Simulation summary

We ran HSE on Cu₂O₃ [Fdd2] and found that its theoretical smallest direct gap is 1.446 eV.
We ran r²SCAN on Y2Ti4O11 [C2/c] (at 300 K) and found that its frequency at 50% cumulative lattice thermal conductivity is 66 1/cm and its frequency at 90% cumulative lattice thermal conductivity is 270 1/cm.